## SO6I2 (#15), freestanding sheet, 1 layer
PBE+D3(BJ) results
cleavage energy: 0.23 J/m²

## beta-InSe (P63/mmc), sheet, 3 layers
r²SCAN+D3(BJ)-ATM results
cleavage energy: 0.22 J/m²

## Al2SeS (P63mc), sheet, 2 layers
MACE-MPA-0+D3(BJ) (machine-learned potential) results
cleavage energy: 0.18 J/m²

## HfSSe (P3m1), sheet, 3 layers
PBE+D3(BJ) results
cleavage energy: 0.44 J/m²

## orthorhombic GeS (#62), freestanding sheet, 2 layers
rev-vdW-DF2 results
cleavage energy: 0.51 J/m²

## BiSbSe3 (#160), freestanding sheet, 1 layer
PET-OMat-S+D3(BJ) (machine-learned potential) results
cleavage energy: 0.37 J/m²

## tantalum tungsten sulfide TaWS4 (#8), freestanding sheet, 4 layers
r²SCAN+D3(BJ)-ATM results
cleavage energy: 0.35 J/m²

## PbGeCTe (#160), freestanding sheet, 2 layers
DFT (LDA) results
cleavage energy: 0.42 J/m²

## romarchite (SnO), freestanding sheet, 2 layers
rev-vdW-DF2 results
cleavage energy: 0.42 J/m²

## TaSTe (#160), freestanding sheet, 3 layers
PBE+D3(BJ) results
cleavage energy: 0.65 J/m²

## Mo2WS3Se3 (#8), freestanding sheet, 1 layer
r²SCAN+D3(BJ) results
cleavage energy: 0.43 J/m²

## indium sulfide InS (#187), freestanding sheet, 2 layers
DFT (LDA) results
cleavage energy: 0.19 J/m²

## HfTe5 (Cmcm), sheet, 2 layers
DFT (LDA) results
remark: doubtful
cleavage energy: 0.20 J/m²

## HfZrSe2Te2 (P2/m), sheet, 1 layer
optB88-vdW results
cleavage energy: 0.36 J/m²

## ordered AlTe0.5Se0.5 (#160), freestanding sheet, 3 layers
PBE+D3(BJ) results
cleavage energy: 0.30 J/m²

## 3R-MoS2 (R3m), sheet, 2 layers
DFT (LDA) results
cleavage energy: 0.21 J/m²

## PtPdS4 (P2/m), sheet, 2 layers
PBE+D3(BJ) results
cleavage energy: 0.66 J/m²

## 3R-NbSe2 (#160), freestanding sheet, 1 layer
DFT (LDA) results
cleavage energy: 0.31 J/m²

## Sb2Te3 (#166), freestanding sheet, 2 layers
PET-MAD-S 1.6+D3(BJ) (machine-learned potential) results
cleavage energy: 0.37 J/m²

## NiPO3 (#12), freestanding sheet, 1 layer
rev-vdW-DF2 results
remark: not the ground state
cleavage energy: 0.36 J/m²

## InSbSe3 (#160), freestanding sheet, 2 layers
vdW-DF-cx results
cleavage energy: 0.36 J/m²

## SnPtS4 (P2/m), sheet, 4 layers
PET-MAD-S 1.6+D3(BJ) (machine-learned potential) results
cleavage energy: 0.40 J/m²

## lead tin oxide PbSnO2 (#129), freestanding sheet, 2 layers
PBE+D3(BJ) results
cleavage energy: 0.56 J/m²

## bismuth sulfide Bi2S3 (#166), freestanding sheet, 2 layers
r²SCAN+rVV10 results
cleavage energy: 0.28 J/m²